Computed values

r²SCAN predicts that Mo3RuCo2Si3 [P3m1] has a volume of the conventional unit cell of 133.4 Å³, a number of formula units Z of 1 and a volume per atom of 14.82 Å³.
r2SCAN+rVV10 gives Li2MgS2 [P-3m1] a unit cell volume (Z = 2) of 158.9 Å³.